Computed values

We ran r²SCAN+rVV10 with HSE06 band edges on the Mo(110)/single-layer ZrSe₃ contact (remark: the sheet didn't stay whole; this method failed a lab check: a barrier's change between two contacts, against spectra) and found that its electron barrier height is 0.113 eV and its hole barrier height is 1.11 eV.
We ran DFT (r2SCAN) on tetragonal Pd₂SbSnSr (P4/nmm, No. 129) and found that its CIELAB lightness L* is 82, its a* is -8, its b* coordinate in CIELAB colour space is 37 and its metric chroma C*ab is 38.
We ran r²SCAN+rVV10 shifted to the HSE06 gap on monoclinic C₁₂H₁₅NO₆ (P2₁, No. 4) and found that its refractive index along the b axis at 589 nm is 1.58, its refractive index at 589 nm at 8° to the c axis is 1.61 and its refractive index (589 nm, nearly ⊥ bc plane) is 1.83.
When tetragonal Cl₅MnRbTl₂ (I4/mcm, No. 140) is calculated with hybrid DFT (HSE06), the magnitude of the largest Mn magnetic moment within atomic spheres is 4.32 μ_B.
We ran BLYP on rhombohedral HfMgO₆Sc₂ (R3, No. 146) and found that its atomic volume is 12 Å^3/atom.
When rhombohedral HgPb₄S₃Se₂ (R3m, No. 160) is calculated with HSE03+SOC, the atomic volume is 27 Å^3/atom.
When tetragonal MnNiO₄Zn (P4₁22, No. 91) is calculated with r²SCAN+U shifted to the HSE06 gap, the theoretical offset of the absorption onset above the band gap is 0.63 eV, the photon energy at which the direct absorption coefficient reaches 10 μm⁻¹ is 3.42 eV, the coefficient of direct absorption for 589 nm light is 0.00 per μm and the ideal PCE at 0.5 μm absorber thickness (direct transitions only) is 3.0 %.
When Cs4PbO3 (P21) is calculated with hybrid DFT (HSE06), the theoretical band gap is 2.9 eV.
When a (0001)-oriented hexagonal AlC₃Hf₄ surface (P6₃/mmc, No. 194) is calculated with DFT (r2SCAN), the surface energy is 2.1 J/m2.
We ran DFT (r2SCAN) on triclinic Al₂BaS₆Si (P1, No. 1) and found that its incompressibility is 37 GPa.
We ran r²SCAN with HSE06 band edges on a Mn interstitial in 4H-silicon carbide (P6₃mc, No. 186) (in the growth that favours it most) (remark: further charges may be stable) and found that its formation energy ΔEf with the Fermi level at the center of the bandgap is 5.30 eV.
We ran hybrid DFT (HSE06) on a Sb self-interstitial in wurtzite aluminum antimonide (P6₃mc, No. 186) and found that its (+/0) CTL above the VBM is 0.38 eV, its (+/0) CTL below the CBM is 1.26 eV, its (0/−) CTL above the VBM is 0.89 eV and its (0/−) CTL below the CBM is 0.75 eV.
When zinc-blende boron antimonide is calculated with r²SCAN+D3, the cell parameter a is 5.226 Å.
When Pd(111) on Ta-ended Ta2N(10−11) (ε-Fe2N structure) is calculated with r²SCAN+rVV10 (remark: this method failed its lab check), the work of separation is 5.27 J/m2, the work of adhesion Wad (at most 2γ_metal) is 3.78 J/m2 and the equilibrium contact angle is 0 deg.
We ran DFT-PBEsol on tetragonal CoNiSc₂Zn₂Zr₂ (I4mm, No. 107) (remark: doubtful: the average over energy may be far from the value at the Fermi level itself, and can even change the other way) and found that its mean density of states in a window of roughly ±0.2 eV centred on EF is 0.835 states/eV per atom.
When Nb5CrRu10B4 (P4/m) is calculated with DFT (r2SCAN), the shortest Ru–B bond length is 2.16 Å, the shortest Cr–Ru bond length is 2.58 Å, the shortest Nb–Ru bond length is 2.62 Å and the shortest Nb–B bond length is 2.65 Å.
When orthorhombic LaScO3 (Pnma) is calculated with DFT (r2SCAN), the elastic constant C11 is 259 GPa, the elastic constant C12 is 105 GPa, the elastic constant C13 is 122 GPa, the elastic constant C22 is 269 GPa, the elastic constant C23 is 116 GPa and the elastic constant C33 is 294 GPa.
We ran r²SCAN+rVV10 on amorphous Y2Hf2O7 (remark: a learned potential made the glass) and found that its 300 K min. thermal conductivity (Cahill-Pohl) is 0.90 W/(m K), its Cahill–Pohl κ_min in the high-temperature limit is 1.0 W/(m K), its longitudinal sound velocity vl is 4.94 km/s and its shear sound velocity is 2.61 km/s.
We ran r²SCAN+U on brownmillerite Mn₂O₅Sr₂ (Ima2, No. 46) and found that its E_hull is 50 meV atom⁻¹ and its mass density is 5.04 g/cm^3.
We ran DFT (r2SCAN) on rhombohedral BiSSc₂ (R3m, No. 160) and found that its imaginary part of the interband dielectric function at 0.5 eV is 22, its imaginary part of the interband dielectric function at 0.75 eV is 13, its imaginary part of the interband dielectric function at 1 eV is 17, its imaginary part of the interband dielectric function at 1.25 eV is 20, its imaginary part of the interband dielectric function at 1.5 eV is 19 and its imaginary part of the interband dielectric function at 2 eV is 17.
We ran DFT (r2SCAN) on orthorhombic Bi₂Rh₂Y (Pmmn, No. 59) and found that its product of resistivity and electron mean free path along the least favourable axis is 43.9 ×10⁻¹⁶ Ω m².
When monoclinic Fe₄O₇Pb (C2/c, No. 15) (transition: Néel) is calculated with HSE06 fit to orders, the Curie–Weiss temperature ΘCW from a spin-model fit to HSE06 energies of magnetic orders is -1342 K.
We ran r²SCAN+rVV10 with HSE06 band edges on a vacant N site in monoclinic C₈H₂₀Cl₄N₂Pb (P2₁/c, No. 14) (in equilibrium with the phases into which the crystal would decompose) (remark: further charges may be stable; By its imaginary polar vibration the perfect crystal would distort at 0 K, and these numbers are for the undistorted form) and found that its formation energy ΔEf with the Fermi level at the center of the bandgap is 0.28 eV.
When a H self-interstitial in triclinic HInO₄Se (P1̄, No. 2) (in the growth that favours it most) is calculated with r²SCAN with HSE06 band edges, the formation energy ΔEf with the Fermi level at the center of the bandgap is 0.82 eV.
We ran DFT (r2SCAN) on Ca3WO6 (C2/m) (+3% uniaxial strain along [100], other dimensions held) and found that its lowest q = 0 optical phonon frequency ν_opt (minus sign if imaginary) is 20.35 cm⁻¹, its direction-averaged optical dielectric constant is 4.002 and its isotropically averaged refractive index n(λ → ∞) is 2.000.
When cubic PbSi₃Te₄ (Pm3̄m, No. 221) is calculated with Meep, on r²SCAN+rVV10, the WGP extinction ratio at 248 nm is 7.7 dB and the transmission of the wire grid at 248 nm is 36 %.
When triclinic FeO₆SbTl₂ (P1, No. 1) is calculated with r²SCAN+U, the atomic volume is 13 Å^3/atom.
When rhombohedral La₃S₈Tl₃Zr (R3̄m, No. 166) is calculated with r²SCAN+rVV10, the thallium 6s occupation number per atom is 1.9, the DOS-weighted average of E − E_VBM over occupied Tl 6s states is -4.14 eV, the thallium 6p occupation number per atom is 0.9, the lanthanum 5d occupation number per atom is 1.7, the lanthanum 4f occupation number per atom is 0.2 and the DOS-weighted average of E − E_VBM over occupied La 4f states is -1.60 eV.
When tetragonal MnN₂Sn (I4̄2d, No. 122) is calculated with TASK (remark: not the ground state), the mean density of states in a window of roughly ±0.2 eV centred on EF is 0.019 states/eV per atom and the largest atomic spin magnetic moment is 4.495 μ_B.
We ran hybrid DFT (HSE06) on tetragonal CaCs₂H₄ (I4/mmm, No. 139) and found that its atomic volume is 24 Å^3/atom.
We ran r²SCAN+rVV10 on monoclinic Br₆Nd₄S₃ (C2/c, No. 15) and found that its electron DOS effective mass is 3.4 m_e, its Nc at room temperature is 1.6e+20 cm⁻³, its gap to the next-higher conduction band is 0.00 eV, its hole effective mass mh* is 4.9 m_e, its hole DOS effective mass is 6.2 m_e and its Nv at room temperature is 3.8e+20 cm⁻³.
When PbCl2-type barium iodide is calculated with r²SCAN+rVV10, the rigidity modulus is 9.6 GPa, the Young's modulus (Y) is 25.4 GPa, the Poisson's ratio is 0.33, the mass density is 5.19 g/cm^3, the hydrostatic bulk modulus is 24.0 GPa and the universal anisotropy is 0.77. Experimentally, BaI2 (Pnma) has a density of 5.15 g/cm³ (printed as specific gravity).